| Formula | Space group | Case | Theory | Remark | Result |
|---|---|---|---|---|---|
| tetragonal Mn2Pd6Cu | No. 136 | - | DFT (r2SCAN) | - | mean Bader charge on manganese atoms 0.95 e; mean Bader charge on palladium atoms -0.35 e; mean Bader charge on copper atoms 0.17 e |
| hexagonal Mn2AlC | No. 194 | - | r2SCAN+DMFT at 600 K with a fixed double counting, paramagnetic, with an assumed rate for phonons | - | ρ(T = 600 K) calculated within DMFT 183 uOhm cm |
| tetragonal Fr2PoBr2Cl4 | No. 139 | - | r2SCAN+rVV10 | - | principal component of the electric field gradient at the francium site 1.99 ×10²¹ V/m²; Fr quadrupolar asymmetry parameter ηQ 0.00; principal component of the electric field gradient at the polonium site -21.0 ×10²¹ V/m²; Po quadrupolar asymmetry parameter ηQ 0.00; principal component of the electric field gradient at the bromine site 32.3 ×10²¹ V/m²; Br quadrupolar asymmetry parameter ηQ 0.00 |
| YPd3Cu8 | P3m1 | - | DFT (r2SCAN) | - | per-atom electron population of the occupied Y(4d) states 2.3; Y 4d-band center vs. EF (occupied states) -3.10 eV; per-atom electron population of the occupied Pd(4d) states 9.4; Pd 4d-band center vs. EF (occupied states) -2.65 eV; per-atom electron population of the occupied Cu(3d) states 9.8; Cu 3d-band center vs. EF (occupied states) -2.99 eV |
| cubic Sr2HfPtO6 | No. 225 | - | DFT (r2SCAN) | - | median photon energy hν for optical transitions 7.490 eV |
| tetragonal SrZn3Ga | No. 107 | +1.5% biaxial strain in the (110) plane | WC | - | volume per atom 19 Å^3/atom |
| cubic ScMgPtCu | No. 216 | - | DFT (r2SCAN) | - | absorptive part of the interband relative permittivity at 3 eV 8.3; absorptive part of the interband relative permittivity at 5 eV 7.2 |
| orthorhombic Ce2CuSbS5 | No. 46 | - | DFT (r2SCAN) | - | calculated Eg 0.4 eV |
| tetragonal MgAgIn2 | No. 139 | - | DFT (r2SCAN) | - | width of the hyperbolic region 0.00 eV; average interband contribution to Im(ε) in the 800–2500 nm range 65 |
| Ba7Mo4Tc4O24 | P-43m | double counting: fixed, bands: r2scan, kelvin: 600 | r2SCAN+DMFT at 600 K with a fixed double counting, paramagnetic | - | DMFT spectral gap in the paramagnetic state 0.0 eV; largest persistent on-site moment along one axis in the paramagnetic DMFT solution 1.23 Bohr magnetons; largest instantaneous local magnetic moment along one axis from DMFT 2.00 Bohr magnetons |
| monoclinic LiPdCrO4 | No. 10 | - | r2SCAN+U | - | crystallographic density Dx 5.17 g/cm³; E_hull (compound itself excluded from the hull) 71 meV atom⁻¹ |
| cubic YScZnAl | No. 216 | - | DFT (r2SCAN) | - | average Bader volume of Y 16.9 Å^3; average Bader volume of Sc 13.3 Å^3; average Bader volume of Zn 24.5 Å^3; average Bader volume of Al 29.4 Å^3 |
| brownmillerite-type Ca2Fe2O5 | - | - | r2SCANh | - | shear modulus of a randomly oriented polycrystal 62.6 GPa; Young's modulus of a randomly oriented polycrystal 164 GPa; aggregate Poisson's ratio 0.308; C11 219 GPa; C12 97.0 GPa; C13 97.0 GPa |
| Ti3Zn2Al4 | C2/m | - | DFT (r2SCAN) | - | Zn–Al nearest-neighbor distance 2.44 Å; Ti–Zn nearest-neighbor distance 2.84 Å; Ti–Al nearest-neighbor distance 2.85 Å |
| tetragonal AlSbO4 | No. 109 | (100) slab, O-terminated, with AlSbO2 beneath | DFT (r2SCAN) | - | occupied surface-state energy relative to the VBM 0.36 eV; unoccupied surface-state position below the conduction band edge 0.38 eV; average surface stress (fxx + fyy)/2 (positive in tension) 1.0 N/m |
| tetragonal AgCoI4 | No. 82 | - | hybrid DFT (HSE06) | - | calculated Eg 0.0 eV |
| tetragonal CoMnFeS4 | No. 91 | - | DFT (r2SCAN) | - | density of states at the Fermi energy 0.55 per eV per atom |
| monoclinic Mg4SSe2Te | No. 12 | - | r2SCAN0 | - | calculated minimum direct energy gap 2.865 eV |
| monoclinic WPS5 | No. 15 | - | PET-MAD-S 1.6 (machine-learned potential) | - | volume per atom 21 Å^3/atom |
| monoclinic Rb3Ba2USe6 | No. 12 | - | r2SCAN+rVV10 shifted to the HSE06 gap | - | refractive index at 589 nm normal to the ab plane 2.30; refractive index at 589 nm for light polarized along b 2.41; index of refraction for a-polarized light (589 nm) 2.41 |
| tetragonal Nb2PtCu | No. 123 | - | DFT (r2SCAN) | - | elastic constant C11 250 GPa; elastic constant C12 201 GPa; elastic constant C13 160 GPa; elastic constant C33 331 GPa; elastic constant C44 122 GPa; elastic constant C66 93.6 GPa |
| Nb3Sb2S6 | P63/mcm | - | DFT (r2SCAN) | - | absorptive part of the interband relative permittivity at 0.5 eV 2.0; absorptive part of the interband relative permittivity at 0.75 eV 5.8; absorptive part of the interband relative permittivity at 1 eV 6.3; absorptive part of the interband relative permittivity at 1.25 eV 9.2; absorptive part of the interband relative permittivity at 1.5 eV 9.5; absorptive part of the interband relative permittivity at 2 eV 12 |
| Ru(0001)/Zr-ended CaZrO3(010) | - | - | r2SCAN+rVV10 with HSE06 band edges | - | n-type SBH 2.35 eV |
| tetragonal Y2Ir4SnGe3 | No. 115 | - | DFT (r2SCAN) | - | unscreened Drude plasma energy 3.89 eV; unscreened plasma energy (minimum over polarisation directions) 2.62 eV; lowest plasmon energy 18.63 eV; solar absorptivity of the opaque material 45 %; visible transmittance T_vis at a film thickness of 10 nm 28 %; width of the hyperbolic region 0.07 eV |
| amorphous Si69La21Al10 oxynitride with 50% N | - | - | r2SCAN+rVV10 | a learned potential made the glass | k_min(300 K) in the Cahill-Pohl model 1.2 W/(m·K); glass-limit thermal conductivity from Cahill's formula for T ≫ ΘD 1.4 W/(m·K); longitudinal speed of sound 6.75 km/s; transverse speed of sound 3.71 km/s |
| monoclinic Sr3RuO6 | No. 12 | -1.5% uniaxial strain along [100] | DFT-PBEsol | - | volume per atom 14 Å^3/atom |
| orthorhombic Ba3Pd2Zn9 | No. 71 | - | DFT (r2SCAN) | - | distance between nearest zinc atoms 2.52 Å; Pd–Zn nearest-neighbor distance 2.60 Å; Ba–Zn nearest-neighbor distance 3.24 Å |
| orthorhombic Sr2HfSe4 | No. 55 | - | r2SCAN+rVV10 | - | crystallographic density Dx 5.70 g/cm³; E_hull (compound itself excluded from the hull) 39 meV atom⁻¹; cohesion energy 5.04 eV atom⁻¹ |
| Ag3PdF6 | P21/c | - | DFT (r2SCAN) | - | me* 3.50 mₑ |
| orthorhombic Rb2CuCl3 | No. 62 | - | r2SCAN+rVV10 | - | rms vibrational amplitude of Rb in the a direction at 298 K 0.144 Å; rms displacement u_rms of Rb along [010] at T = 298 K 0.151 Å; 298 K rms displacement ⟨u_c²⟩^(1/2) of rubidium atoms 0.146 Å; rms vibrational amplitude of Cu in the a direction at 298 K 0.158 Å; rms displacement u_rms of Cu along [010] at T = 298 K 0.180 Å; 298 K rms displacement ⟨u_c²⟩^(1/2) of copper atoms 0.164 Å |
| Tm2SiI2 | R-3m | - | r2SCAN+rVV10 | - | VB1–VB2 splitting 0.00 eV |
| TiAuZnGa | P-1 | - | hybrid DFT (HSE06) | - | calculated Eg 0.0 eV |